DFT results

r2SCAN with HSE06 band edges predicts that a gallium vacancy defect (v_{Ga}) in Ir2Ga4In12O15 in Pnn2, No. 34 (Wyckoff position 4c at (0.22, 0.75, 0.49)) (remark: further charges may be stable; By its imaginary polar vibration the perfect crystal would distort at 0 K, and these numbers are for the undistorted form) has a no. of unpaired electrons for defect charge -1 of 0.00, a no. of unpaired electrons for defect charge -2 of 1 and a no. of unpaired electrons for defect charge -3 of 0.00.
r2SCAN meta-GGA predicts that BiY3O3 in C2/m, No. 12 has a modulus of rigidity of 47.4 GPa, a modulus of elasticity of 123 GPa, a transverse contraction ratio of 0.30, a ρ_calc of 6.59 g/cm³, a hydrostatic bulk modulus of 102 GPa and a universal elastic anisotropy (AU) of 0.18.
r2SCAN+U gives Cr2TiO5 in C2/c an avg. Bader charge (Cr) of 1.88 e, an avg. Bader charge (Ti) of 2.39 e and an avg. Bader charge (O) of -1.23 e.
PET-OMat-S (machine-learned potential) predicts that AlNaSe2 in P-3m1, No. 164 has a lowest optical-branch frequency at the BZ center (negative for an imaginary mode) of 112.2 1/cm, a κl,avg (300 K) of 3.557 W/m-K, a lattice contribution to the thermal conductivity normal to the c axis at 300 K of 4.348 W/m-K, a c-axis component of the lattice thermal conductivity tensor at 300 K of 1.973 W/m-K and an average lattice thermal conductivity of the isotopically pure crystal at 300 K of 3.604 W/m-K.
r2SCAN+rVV10 gives ScKFr2I6 in Fm-3m, No. 225 an electron effective mass m* of 2.50 m₀.
HSE06 hybrid DFT gives CrAgKO4 in P2_1/m, No. 11 a calculated band gap Eg of 3.1 eV.
a dielectric-dependent hybrid with spin–orbit coupling gives Ba0.5Ca0.5TiO3/CaHfO3, strained to SrTiO3 (001) (remark: this method failed a lab check: barrier for electrons) a conduction band offset ΔEc (positive if lower in the first layer) of 2.664 eV.
r2SCAN and r2SCAN+rVV10 gives HgZn3Se4 in Pmn21 (remark: signs depend on the cell's orientation) an electrooptic constant r33 of -4.83 pm/V, an electrooptic constant r13 of 2.60 pm/V, an electrooptic constant r51 of 2.36 pm/V, an electrooptic constant r23 of 2.20 pm/V and an electrooptic constant r42 of 2.11 pm/V.
r2SCAN meta-GGA gives CuNiSrSi2 in I-4m2, No. 119 a Sr-site Vzz of -0.55 ×10²¹ V/m², an electric field gradient asymmetry η at the strontium nucleus of 0.00, a magnitude of CQ(Sr) of 4.03 MHz, a position of the highest-frequency peak in the strontium NQR spectrum of 0.672 MHz, a Ni-site Vzz of 0.12 ×10²¹ V/m² and an electric field gradient asymmetry η at the nickel nucleus of 0.00.
r2SCAN meta-GGA gives Ho2(C2O4)(HPO3)2·4H2O in P-1 a minimum hydrogen–oxygen bond distance d_min of 0.97 angstrom, a minimum carbon–oxygen bond distance d_min of 1.25 angstrom, a minimum hydrogen–phosphorus bond distance d_min of 1.39 angstrom, a minimum phosphorus–oxygen bond distance d_min of 1.52 angstrom and a minimum holmium–oxygen bond distance d_min of 2.27 angstrom.
r2SCAN meta-GGA gives SnGa8Ag6 in R-3, No. 148 a V/N of 18 Å3/atom.
r2SCAN meta-GGA predicts that ordered Ag2ZnIn0.5Ga0.5 in Cmmm, No. 65 has an average distance from Ga to its 12 nearest neighbors of 2.877 angstrom.
r2SCAN meta-GGA gives ThZr2O6 in C2/m an electronic contribution to the dielectric constant of 4.16, a min. optical phonon freq. (Γ point) of 105 1/cm and a maximum zone-center phonon frequency with LO-TO splitting of 741 1/cm.
When CoF2 (P42/mnm) is measured, the shear modulus is 39.22 GPa (rutile, 298 K, Hill average from single-crystal elastic constants, resonance) and the Poisson's ratio is 0.347 (rutile, 298 K, Hill average from single-crystal elastic constants, ultrasonic pulse). BLYP predicts that CoF2 in P42/mnm has a G_iso of 32.1 GPa, a polycrystalline Young's modulus E of 86.8 GPa, an isotropic Poisson's ratio of 0.350, a second-order elastic constant C11 of 110 GPa, a second-order elastic constant C12 of 88.4 GPa and a second-order elastic constant C13 of 76.5 GPa.
r2SCAN meta-GGA predicts that Mg3SrBa2 in P4/mmm, No. 123 has a barium 5p occupation number per atom of 6.0 and a centre of gravity of the occupied Ba 5p states with respect to the Fermi energy of -14.23 eV.
r2SCAN meta-GGA gives Ag2ScY3 in P4/mmm, No. 123 a K0 of 60 GPa.
r2SCAN meta-GGA gives MoGeAs in C2/m, No. 12 a partial DOS of Mo 4d states at EF per eV and Mo atom of 0.25, a partial DOS of Ge 4s states at EF per eV and Ge atom of 0.007, a partial DOS of Ge 4p states at EF per eV and Ge atom of 0.038, a partial DOS of As 4s states at EF per eV and As atom of 0.006 and a partial DOS of As 4p states at EF per eV and As atom of 0.023.
r2SCAN meta-GGA predicts that TiMgBi2O6 in R3, No. 146 has a bismuth 6s occupation number per atom of 1.8, a VBM-referenced center of mass of the occupied Bi 6s partial DOS of -8.16 eV, a bismuth 6p occupation number per atom of 1.3, a VBM-referenced center of mass of the occupied Bi 6p partial DOS of -3.60 eV, a titanium 3d occupation number per atom of 2.0 and a VBM-referenced center of mass of the occupied Ti 3d partial DOS of -3.24 eV.
r2SCAN with HSE06 band edges predicts that a tantalum interstitial (Ta_{i}) in tetragonal ZrO2 (remark: further charges may be stable) has a PL band width W(300 K) for hole capture by the +3 state of 0.52 eV.
r2SCAN meta-GGA predicts that Y2MgIr4Sn3 in P-4m2 has an avg. Bader charge (Y) of 1.84 e, an avg. Bader charge (Mg) of 1.57 e, an avg. Bader charge (Ir) of -1.57 e and an avg. Bader charge (Sn) of 0.34 e.
r2SCAN+rVV10 predicts that NaLaS2 in R-3m has an E_hull of 0.0 meV/atom, an E_coh per atom of 5.01 eV per atom and a ρ_calc of 3.74 g/cm³.
Experimentally, W2La2O9 (P-1) has a formation enthalpy of -3707 kJ/mol. r2SCANh predicts that triclinic W2La2O9 has an enthalpy of formation of -3.0 eV per atom.
HSE06 hybrid DFT predicts that a silicon atom occupying a titanium site (Si_{Ti}) in non-crystalline TiO2 (remark: this method missed its lab check; a learned potential made the glass) has a standard deviation over sites of the vertical charge transition level above the VBM, charge +1 to 0 of 0.28 eV.
r2SCAN meta-GGA gives Ti2WO6 in C222, No. 21 an a of 5.706 angstrom, a b of 10.10 angstrom and a c of 6.518 angstrom.